PtV4S8 (space group P63/mmc) by r²SCAN => average QTAIM atomic volume of Pt 16.7 Å³, average QTAIM atomic volume of V 9.1 Å³, average QTAIM atomic volume of S 20.1 Å³
Os2Ge3 (space group Pbcn) by r²SCAN => average QTAIM atomic volume of Os 17.9 Å³, average QTAIM atomic volume of Ge 13.7 Å³
NiPt2Cu4 (space group P1) by r²SCAN => average QTAIM atomic volume of Ni 11.0 Å³, average QTAIM atomic volume of Pt 16.8 Å³, average QTAIM atomic volume of Cu 10.9 Å³
Nb2Au3 (space group I4/mmm) by r²SCAN => average QTAIM atomic volume of Nb 14.3 Å³, average QTAIM atomic volume of Au 19.5 Å³
Mg3PtN (space group Pm-3m) by r²SCAN => average QTAIM atomic volume of Mg 5.4 Å³, average QTAIM atomic volume of Pt 38.0 Å³, average QTAIM atomic volume of N 18.1 Å³
PbSn3Te4 (space group Cmmm) by r2SCAN+rVV10 => average QTAIM atomic volume of Pb 27.4 Å³, average QTAIM atomic volume of Sn 26.0 Å³, average QTAIM atomic volume of Te 38.4 Å³
NiCoP4O12 (space group C2/c) by r2SCAN+U => average QTAIM atomic volume of Ni 8.7 Å³, average QTAIM atomic volume of Co 9.3 Å³, average QTAIM atomic volume of P 2.8 Å³, average QTAIM atomic volume of O 15.1 Å³
Li4Sn3V5O16 (space group P1) by r2SCAN+U => average QTAIM atomic volume of Li 3.0 Å³, average QTAIM atomic volume of Sn 9.8 Å³, average QTAIM atomic volume of V 8.0 Å³, average QTAIM atomic volume of O 13.8 Å³
Pb2CuBr5 (space group C2/c) by r2SCAN+rVV10 => average QTAIM atomic volume of Pb 26.3 Å³, average QTAIM atomic volume of Cu 16.0 Å³, average QTAIM atomic volume of Br 39.7 Å³
YMg4 (space group I4/m) by r²SCAN => average QTAIM atomic volume of Y 24.8 Å³, average QTAIM atomic volume of Mg 24.6 Å³
Pt2RhAl (space group Fmmm) by r²SCAN => average QTAIM atomic volume of Pt 18.5 Å³, average QTAIM atomic volume of Rh 15.8 Å³, average QTAIM atomic volume of Al 4.7 Å³
Li2PuN2 (space group P-3m1) by r²SCAN => average QTAIM atomic volume of Li 3.2 Å³, average QTAIM atomic volume of Pu 16.8 Å³, average QTAIM atomic volume of N 17.4 Å³
CaRh2P2 (space group P3_221) by r²SCAN => average QTAIM atomic volume of Ca 13.7 Å³, average QTAIM atomic volume of Rh 19.1 Å³, average QTAIM atomic volume of P 18.1 Å³
Sr2CuAgSb2 (space group P-6m2) by r2SCAN+rVV10 => average QTAIM atomic volume of Sr 19.9 Å³, average QTAIM atomic volume of Cu 20.9 Å³, average QTAIM atomic volume of Ag 25.1 Å³, average QTAIM atomic volume of Sb 38.0 Å³
La8Ir4In (space group C2/m) by r²SCAN => average QTAIM atomic volume of La 27.8 Å³, average QTAIM atomic volume of Ir 33.1 Å³, average QTAIM atomic volume of In 48.8 Å³
TbAuSn (space group P6_3mc) by r²SCAN => average QTAIM atomic volume of Tb 17.9 Å³, average QTAIM atomic volume of Au 27.4 Å³, average QTAIM atomic volume of Sn 25.4 Å³
Ni3Pt4Al (space group I4/mmm) by r²SCAN => average QTAIM atomic volume of Ni 10.2 Å³, average QTAIM atomic volume of Pt 17.9 Å³, average QTAIM atomic volume of Al 4.7 Å³
Nb5ZnSb2 (space group I4/mcm) by r²SCAN => average QTAIM atomic volume of Nb 16.6 Å³, average QTAIM atomic volume of Zn 15.6 Å³, average QTAIM atomic volume of Sb 23.5 Å³
K4Sr2TiP4 (space group Cc) by r2SCAN+rVV10 => average QTAIM atomic volume of K 23.2 Å³, average QTAIM atomic volume of Sr 21.4 Å³, average QTAIM atomic volume of Ti 11.2 Å³, average QTAIM atomic volume of P 43.3 Å³
Mn5Ru6Ga (space group Cmmm) by r²SCAN => average QTAIM atomic volume of Mn 10.0 Å³, average QTAIM atomic volume of Ru 16.6 Å³, average QTAIM atomic volume of Ga 11.4 Å³
MnAl (space group Pnma) by r²SCAN => average QTAIM atomic volume of Mn 15.8 Å³, average QTAIM atomic volume of Al 12.2 Å³
MgTe (space group F-43m) by r2SCAN+rVV10 => average QTAIM atomic volume of Mg 7.6 Å³, average QTAIM atomic volume of Te 59.2 Å³
UNi2As2 (space group P4/nmm) by r²SCAN => average QTAIM atomic volume of U 20.4 Å³, average QTAIM atomic volume of Ni 12.4 Å³, average QTAIM atomic volume of As 17.8 Å³
Ca2Rh4CuAs3 (space group P-4m2) by r²SCAN => average QTAIM atomic volume of Ca 13.1 Å³, average QTAIM atomic volume of Rh 19.5 Å³, average QTAIM atomic volume of Cu 13.5 Å³, average QTAIM atomic volume of As 18.7 Å³